Calculated properties

1. zinc-blende GaAs (space group F-43m), Mg on Ga's site next to Sn on Ga's site: hybrid DFT (HSE06) net spin moment (charge 0) 0 μB
2. β-gallia (space group C2/m, monoclinic), defect pair of S replacing O and an O self-interstitial: hybrid DFT (HSE06) (remark: S_O–O_i(+2) has rearranged away from the named sites) net spin moment (charge +2) 0 μB
3. beta-Si3N4 (space group P63/m), Ge on Si's site: hybrid DFT (HSE06) net spin moment (charge 0) 0 μB, net spin moment (charge -2) 0 μB
4. α-Al2O3 (space group R-3c), Y on Al's site next to a vacancy of Al: hybrid DFT (HSE06) (remark: Y_Al–v_Al(+2) can rearrange into a lower defect; the host may rearrange around Y_Al–v_Al(+2); Y_Al–v_Al can rearrange into a lower defect; another spin is within 0.1 eV) net spin moment (charge +2) 1 μB
5. monoclinic hafnium dioxide, defect pair of In replacing Hf and Si replacing Hf: hybrid DFT (HSE06) net spin moment (charge 0) 1 μB, net spin moment (charge -1) 0 μB
6. wurtzite AlN (space group P63mc), Be on Al's site next to Y on Al's site: hybrid DFT (HSE06) net spin moment (charge 0) 1 μB, net spin moment (charge -1) 0 μB
7. IGZO (space group P2/m, monoclinic), defect pair of Al replacing Zn and a Zn vacancy defect, ordered alloy structure: hybrid DFT (HSE06) (remark: the host may rearrange around Al_Zn–v_Zn(+2); a lower state of Al_Zn–v_Zn(+2) may be missing) net spin moment (charge +2) 1 μB
8. ordered Hf0.5Zr0.5O2 (space group Pc, monoclinic), defect pair of Y replacing Hf and Y replacing Zr, ordered alloy structure: hybrid DFT (HSE06) net spin moment (charge 0) 0 μB, net spin moment (charge -2) 0 μB
9. HfSiO4 (space group I41/amd), vacancy of Hf next to interstitial H: hybrid DFT (HSE06) (remark: the host may rearrange around v_Hf–H_i(+2)) net spin moment (charge +2) 1 μB
10. diamond-cubic Ge (space group Fd-3m), S on Ge's site next to interstitial F: hybrid DFT (HSE06) net spin moment (charge +1) 0 μB, net spin moment (charge -1) 0 μB
11. quartz (silicon dioxide) (space group P3221, trigonal), defect pair of Al replacing Si and F replacing O: hybrid DFT (HSE06) net spin moment (charge +1) 1 μB, net spin moment (charge 0) 0 μB, net spin moment (charge -2) 0 μB
12. rock salt magnesia, defect pair of an interstitial H atom and an interstitial H atom: hybrid DFT (HSE06) net spin moment (charge +2) 0 μB, net spin moment (charge 0) 0 μB, net spin moment (charge -2) 0 μB
13. bixbyite In2O3 (space group Ia-3), Ga on In's site next to Ga on In's site: hybrid DFT (HSE06) net spin moment (charge +1) 1 μB, net spin moment (charge 0) 0 μB
14. monoclinic ZrO2 (space group P21/c), Sr on Zr's site next to Y on Zr's site: hybrid DFT (HSE06) (remark: the host may rearrange around Sr_Zr–Y_Zr(0)) net spin moment (charge 0) 1 μB
15. disilicon dinitride oxide (space group Cmc21, orthorhombic), defect pair of F replacing O and a N-on-O antisite: hybrid DFT (HSE06) net spin moment (charge +1) 1 μB, net spin moment (charge 0) 0 μB
16. 2H-WSe2 (space group P63/mmc), Nb on W's site: hybrid DFT (HSE06) net spin moment (charge -1) 0 μB
17. rhombohedral lanthanum aluminum oxide, defect pair of Si replacing Al and an interstitial H atom: hybrid DFT (HSE06) net spin moment (charge 0) 0 μB
18. 4H-silicon carbide (space group P63mc, hexagonal), C-on-Si antisite: hybrid DFT (HSE06) net spin moment (charge 0) 0 μB
19. wurtzite ZnO (space group P63mc), Ag on Zn's site next to Al on Zn's site: hybrid DFT (HSE06) net spin moment (charge +1) 1 μB, net spin moment (charge 0) 0 μB
20. wurtzite gallium(III) nitride (space group P63mc, hexagonal), defect pair of C replacing N and Li replacing Ga: hybrid DFT (HSE06) (remark: C_N–Li_Ga(+5) can rearrange into a lower defect; C_N–Li_Ga(+5) may not be converged; C_N–Li_Ga can rearrange into a lower defect) net spin moment (charge +5) 0 μB
21. zinc blende aluminum arsenide, defect pair of Be replacing Al and an Al vacancy defect: hybrid DFT (HSE06) (remark: the host may rearrange around Be_Al–v_Al(0); Be_Al–v_Al can rearrange into a lower defect) net spin moment (charge 0) 0 μB
22. cubic BAs (space group F-43m), As on B's site next to Be on B's site: hybrid DFT (HSE06) net spin moment (charge +1) 0 μB, net spin moment (charge 0) 1 μB, net spin moment (charge -1) 0 μB
23. diamond cubic silicon (space group Fd-3m, cubic), defect pair of a substitutional B atom and a substitutional Sb atom: hybrid DFT (HSE06) net spin moment (charge 0) 0 μB
24. 2H-molybdenum(IV) sulfide, defect pair of N replacing S and a S vacancy defect: hybrid DFT (HSE06) net spin moment (charge +1) 0 μB, net spin moment (charge 0) 1 μB, net spin moment (charge -1) 2 μB
25. rutile germanium oxide, defect pair of Sb replacing Ge and a Ge vacancy defect: hybrid DFT (HSE06) net spin moment (charge -2) 1 μB, net spin moment (charge -3) 0 μB